| compound | symmetry | method | result |
|---|---|---|---|
| Im-3m V(110) on P-3m1 HfSe2(0001) | - | r2SCAN+rVV10 | shortest distance across 2.41 Å; interface dipole 0.0362 eV |
| CuHg2GaTe4 | I-42m, #121 | DFT (LDA) | shear modulus (Hill average) 19.84 GPa; Young's modulus (Hill average) 52.86 GPa; elastic constant C11 67.97 GPa; elastic constant C12 43.94 GPa; elastic constant C13 44.71 GPa; elastic constant C33 70.19 GPa |